Calculated properties

When tetragonal Ba2Br2Fe2OSe2 (space group I4/mmm) is calculated with r2SCAN, the conventional cell volume (18 atoms) is 423.7 Å³. We ran SG4 on trigonal CN4Ta3W2 (space group P3m1) and found that its conventional cell volume (10 atoms) is 104.8 Å³. We ran r2SCAN on triclinic GaMn3O8V2 (space group P1) and found that its conventional cell volume is 152.0 Å³ and its number of formula units Z is 1. When HfZrS4 (space group P2/m) is calculated with PBE+D3(BJ), the conventional cell volume is 129.9 Å³ and the number of formula units Z is 1. We ran r2SCAN+rVV10 on tetragonal As2Cs2LiSc (space group P-4m2) and found that its conventional cell volume (Z = 1) is 179.6 Å³. When monoclinic ClInS4Sb2 (space group C2/m) is calculated with r2SCAN, the conventional cell volume (Z = 4) is 807.7 Å³. We ran r2SCAN on monoclinic Co2Sc2V (space group C2/c) and found that its conventional cell volume is 318.2 Å³ and its number of formula units Z is 4. We ran r2SCAN on Ti4VRh3 (space group P4/mmm) and found that its conventional cell volume is 118.7 Å³ and its number of formula units Z is 1. We ran HSE06 on monoclinic Ba2CaS3SeSr (space group Pm) and found that its conventional cell volume is 238.4 Å³ and its number of atoms in the cell is 8. When orthorhombic Ba2CuS5Sn (space group Cmc2_1) is calculated with r2SCAN+rVV10, the conventional cell volume (Z = 4) is 901.4 Å³ and the volume per atom is 25.04 Å³. When orthorhombic B2TiW (space group Amm2) is calculated with r2SCAN, the conventional cell volume (Z = 2) is 81.88 Å³. We ran r2SCAN+U on cryolite-type trisodium hexafluoromanganate and found that its conventional cell volume is 247.4 Å³ and its number of formula units Z is 2. When Ba2TiRuO6 (space group Pmm2) is calculated with SevenNet-0 (machine-learned potential), the conventional cell volume is 133.4 Å³ and the number of atoms in the cell is 10. We ran GFN1-xTB (tight binding) on B2NP (space group P3m1) and found that its conventional cell volume (Z = 1) is 35.88 Å³. We ran optB88-vdW on orthorhombic N2OSbTa (space group Fmmm) and found that its conventional cell volume (40 atoms) is 533.9 Å³. We ran MACE-MPA-0+D3(BJ) (machine-learned potential) on ferroelectric sodium nitrite and found that its conventional cell volume is 106.6 Å³ and its number of atoms in the cell is 8. We ran r2SCAN+rVV10 on monoclinic BaO2Pb (space group C2/c) and found that its conventional cell volume (Z = 4) is 312.6 Å³. We ran PBE on tetragonal AlCoLa2O6 (space group P4/mmm) and found that its conventional cell volume is 110.6 Å³ and its number of atoms in the cell is 10. When orthorhombic GeSi (space group Pnma) is calculated with vdW-DF3-opt2, the conventional cell volume is 172.6 Å³ and the number of formula units Z is 4. When LiB (space group P63/mmc) is calculated with PBEsol, the conventional cell volume (4 atoms) is 42.75 Å³. We ran PBEsol on monoclinic Cu4GeSiTe6 (space group Cm) and found that its conventional cell volume (24 atoms) is 619.0 Å³. When tetragonal AlCu2GaS4 (space group P-42c) is calculated with r2SCAN, the conventional cell volume is 295.2 Å³ and the number of formula units Z is 2. We ran HSE06 on La2Al2TeSe3 (space group Pm) and found that its conventional cell volume (8 atoms) is 204.2 Å³ and its volume per atom is 25.53 Å³. We ran HSE06 on rhombohedral Al5AsP3Sb (space group R3m) and found that its conventional cell volume (hexagonal axes) is 677.7 Å³ and its number of formula units Z is 3. We ran OFR2 on cubic Co2U (space group Fd-3m) (remark: doubtful) and found that its conventional cell volume (Z = 8) is 315.7 Å³. We ran PET-MAD-S 1.6 (machine-learned potential) on tetragonal CdGeSe4Zn (space group I-4) and found that its conventional cell volume is 371.8 Å³ and its number of formula units Z is 2. When tetragonal Ag2As2Ba (space group I4/mmm) is calculated with PBEsol+D3(BJ), the conventional cell volume (Z = 2) is 216.4 Å³. We ran r2SCAN on LiNbTcN3 (space group P63mc) and found that its conventional cell volume is 118.6 Å³ and its number of formula units Z is 2. When hexagonal Pd2PtSn3Y3 (space group P-62m) is calculated with PBEsol, the conventional cell volume is 190.3 Å³, the number of atoms in the cell is 9 and the volume per atom is 21.14 Å³. We ran PBEsol on tetragonal In6La (space group P4/nbm) and found that its conventional cell volume is 369.9 Å³ and its number of formula units Z is 2. We ran PBEsol on orthorhombic K2O2Pd (space group Immm) and found that its conventional cell volume (Z = 2) is 159.3 Å³. When orthorhombic potassium strontium hexanitrocuprate(II) (space group Fmmm) is calculated with r2SCAN, the conventional cell volume is 1176 Å³ and the number of atoms in the cell is 88.